Simulation summary

Compound	Symmetry	Functional	Result
CrNi14As	P4/mmm	r2SCAN with spin–orbit coupling	magnetocrystalline anisotropy (MCA) 0.011 meV per magnetic atom; anisotropy field B_a 1.0 T; κ (magnetic hardness) 1.26; theoretical limit of the magnetic energy product (BH)_max 20 kJ/m³; μ₀M_spin 0.32 T
FePd2Pt	P4/mmm	r2SCAN with spin–orbit coupling	magnetocrystalline anisotropy (MCA) -0.21 meV per magnetic atom; μ₀M_spin 0.81 T